Simulation summary

Formula	Symmetry	Method	Colour CIELAB (L*)	Colour CIELAB (a*)	Colour CIELAB (b*)	Colour CIELAB (C*)
Ni$_5$IrZn$_6$	Cmmm	r2SCAN	81	-2	8	8
AgSbSe$_2$	R$\bar{3}$m	r2SCAN	82	2	-4	5
Sb$_3$Te	R$\bar{3}$m	r2SCAN+rVV10	97	0.00	0.00	0.00
Sr3ZnGa	Cmcm	r2SCAN+rVV10	82	5	3	6
Ca5Ir19P12	P-62m	r2SCAN	74	-3	2	3
YMg11Rh	C2/m	r2SCAN	85	1	-3	3
VMn	Pm$\bar{3}$m	r2SCAN	74	2	-2	3
YFeGe	I4/mmm	r2SCAN	71	-1	3	3
BaPtCuGa$_5$	Imm2	r2SCAN	84	0.00	3	3
ScNi$_4$As$_2$	P4$_2$/mnm	r2SCAN	74	3	1	3
SnTe$_2$Se	Cmcm	r2SCAN+rVV10	78	-1	-4	4
Th$_2$Ag	I4/mcm	r2SCAN	89	0.00	0.00	0.00
Sr4PtAu	P4/mmm	r2SCAN	90	-15	19	24
TiSbSe$_4$	C2/m	r2SCAN+rVV10	63	3	1	3
ScMgPd	Cmcm	r2SCAN	76	0.00	6	6
Sc$_4$Ru$_3$Cu	P4/mmm	r2SCAN	74	3	7	7
ScNiP	P2$_1$/m	r2SCAN	75	1	1	2
Li$_4$Tl$_3$Sn	I4/mmm	r2SCAN	96	0.00	1	1
AgSb$_2$TeSe$_3$	R$\bar{3}$m	r2SCAN+rVV10	74	0.00	-4	4
Ti$_3$Cu$_4$Si$_6$	I4/mmm	r2SCAN	78	-1	3	3
Sc$_4$ZrRu$_5$	P4/mmm	r2SCAN	72	-2	1	2
Ni3Zn3Ge	R-3m	r2SCAN	80	-5	19	19
CoPt$_4$Be	P4/mmm	r2SCAN	85	1	3	3
Pt$_2$Cu$_3$Zn	P2$_1$/m	r2SCAN	82	2	6	6